Computed values

crystal, symmetry, theory, result
rhombohedral Ga1 O3 Y1, R32, MACE-MPA-0+D3(BJ) (machine-learned potential), "conventional cell volume (hexagonal axes, 30 atoms) 367.6 Å³"
YNi4GaAl2, R-3m, DFT-PBEsol, unit cell volume (hexagonal axes) 338.5 Å³; number of atoms in the cell 24; volume per atom 14.11 Å³
(BF3)(PF3), P212121, r2SCAN+rVV10, unit cell volume (32 atoms) 445.1 Å³
orthoferrite SmFeO3, Pnma, PBE+U, volume of the unit cell (Z = 4) 240.2 Å³
cubic Mg1 O1, Fm-3m, revTPSS, unit-cell volume (Z = 4) 75.51 Å³
tetragonal Ge1 Mn2 Se4, I-42m, DFT (LDA), unit cell volume (14 atoms) 324.4 Å³; volume per atom 23.17 Å³
monoclinic As4 Cs1 K1 Na10, C2/m, DFT-PBEsol, cell volume 1010 Å³; number of atoms in the cell 32; volume per atom 31.57 Å³
scheelite-type CaMoO4, I41/a, DFT-PBEsol, unit-cell volume 306.9 Å³; number of atoms in the cell 24
tetragonal Au1 Ga1 Se2, I-42m, rVV10, unit cell volume (Z = 4) 439.5 Å³
W2Mo2Si7Ge, I4mm, DFT (r2SCAN), volume of the unit cell 326.2 Å³; number of formula units Z 2
Cd2B9N9, P-1, DFT (r2SCAN), cell volume (Z = 4) 900.0 Å³; volume per atom 11.25 Å³
trigonal Co1 Ni1 Se2, P-3m1, DFT-PBE, unit-cell volume (4 atoms) 61.17 Å³; volume per atom 15.29 Å³
rhombohedral As2 Ge3 Se6, R-3m, r2SCAN+rVV10, "unit-cell volume (hexagonal axes, 33 atoms) 739.5 Å³"
cubic perovskite SrFeO3, Pm-3m, HISS, volume of the unit cell 55.85 Å³; number of atoms in the cell 5
cubic B6 O12 S1 Zn4, I-43m, DFT (r2SCAN), cell volume V (46 atoms) 443.0 Å³
orthorhombic Cs1 F6 Mo1 Sr1, Imma, r2SCAN+U, unit-cell volume (Z = 4) 676.4 Å³